Calculated properties

triclinic Gd3AuO6 (space group P-1, no. 2)
functional: r2SCAN
phonon MFP at 50% of cumulative κL at 300 K from the Boltzmann transport equation with r2SCAN: 112.5 nm
4ph scattering rate Γ_4ph normalised by the total rate for heat-carrying modes at 300 K (BTE with r2SCAN force constants): 6.8 %

Pbam PbZrO3(011)/P-3m1 Mg3Nb6O11(10-10) stack
functional: r²SCAN+rVV10
work of separation W_sep: 2.59 J/m^2
shortest nearest-neighbor distance across the interface: 1.97 angstrom
interface dipole potential step ΔV: -0.13 eV

HfTi3O8 (space group P-1), Cl on O's site, site 2i at 0.42 0.63 0.65
functional: r²SCAN with HSE06 band edges
remark: further charges may be stable
no. of unpaired electrons for defect charge +1: 0.00
no. of unpaired electrons for defect charge 0: 1

β-(Al0.25Ga0.75)2O3/β-Al1.25In0.5Ga0.25O3 interface, pseudomorphic on β-Ga2O3(010)
functional: a dielectric-dependent hybrid with spin–orbit coupling
conduction band step from β-(Al0.25Ga0.75)2O3 to β-Al1.25In0.5Ga0.25O3: -0.063 eV
calculated band gap Eg of β-(Al0.25Ga0.75)2O3: 5.440 eV
calculated band gap Eg of β-Al1.25In0.5Ga0.25O3: 5.590 eV

rhombohedral GaBi3 (space group R-3m, no. 166)
functional: r²SCAN+rVV10
elastic shear modulus: 19 GPa
elastic modulus: 51 GPa

AgTeO4 (space group C2/c)
functional: r2SCAN
Ag-site μ_spin magnitude (incl. SOC): 0.38 μB

orthorhombic MnF5 (space group Pnma, no. 62)
functional: HSE06
calculated bandgap: 2.2 eV

Ca2Ta2O7 (space group C2)
functional: r²SCAN+D3
formation energy from the elements: -3.3 eV/atom